First-principles data

With r²SCAN+rVV10, we obtain for monolayer InSe on Au(111) a rigid work of separation of 0.536 J/m², an interfacial spacing of 2.803 Å, a WF of the contact of 5.199 eV and a vacuum level with the sheet relative to that without it of -0.658 eV.
With r²SCAN+rVV10, we obtain for the single-layer WSe2/Ga(010) interface a rigid work of separation of 0.418 J/m², an interfacial spacing of 3.00 Å and a WF of the contact of 4.72 eV.